Ti2Co3Al (Cmmm) was studied in r2SCAN, where its bulk modulus B equals 172 GPa.

Sc3Bi2Te (C2/m) was studied in r²SCAN+rVV10, where its optical dielectric constant (real part, 633 nm) equals 9.1 and its imaginary part of the relative permittivity at 633 nm equals 12.

Electrons in the conduction band of K3Sb2(NO3)2F7 (C2/m) was studied in HSE06 + spin-orbit coupling, where its maximum PF/τ at 300 K equals 13 ×10¹⁰ W/(m K² s), its maximum PF/τ at 600 K equals 15 ×10¹⁰ W/(m K² s) and its maximum PF/τ at 900 K equals 15 ×10¹⁰ W/(m K² s).

SrTiO3/KTa0.5Nb0.5O3 on SrTiO3(001) was studied in a dielectric-dependent hybrid + spin-orbit coupling, where its VBM of SrTiO3 relative to KTa0.5Nb0.5O3 equals 0.387 eV, its calculated band gap of SrTiO3 equals 3.447 eV and its calculated band gap of KTa0.5Nb0.5O3 equals 3.378 eV.

Within r²SCAN+U, Cs2V5O13 (I4mm) is found to have an E above hull of 0.0 meV atom⁻¹ and a density of 3.38 g cm⁻³. When Cs2V5O13 (I4mm) is measured, the density is 3.39 g/cm³ (tetragonal).

Within PET-OMat-S (machine-learned potential), Ti3Co5 (P4/mmm) is found to have a cell volume per atom of 12.6 Å³ per atom.

TaZnAl2 (I4/mmm) was studied in BLYP, where its cell volume per atom equals 16.6 Å³ per atom.

Within DD-RSH-CAM, H in an interstitial position (H_i) in chalcopyrite InAlAs2 (I-42d) is found to have a (1−/1+) thermodynamic transition level above the valence band edge of 1.15 eV and a (1−/1+) thermodynamic transition level below the conduction band edge of 0.64 eV.

Within r2SCAN, Hf3V3N (Fd-3m) is found to have a μ_Hf of -0.03 μB.

Within r2SCAN, Ni2Sb3Te (Pm) is found to have an elastic constant C44 of 37.0 GPa, an elastic constant C55 of 64.3 GPa, an elastic constant C66 of 45.7 GPa, an elastic constant C15 of 2.7 GPa, an elastic constant C25 of -1.5 GPa and an elastic constant C35 of 0.3 GPa.

A Si-for-Al substitution (Si_Al) in Ag2Al2Te3S (C2) was studied in HSE06, where its (1−/1+) thermodynamic transition level above the valence band edge equals 1.60 eV and its (1−/1+) thermodynamic transition level below the conduction band edge equals 0.55 eV.

Within PBEsol+SOC, a film, in (110) orientation, of Co2Pt (around 7 Å thick, {100} surface in the parent cubic setting, substitutional Fe on the outermost Co sites) is found to have a calculated bandgap of 0.00 eV.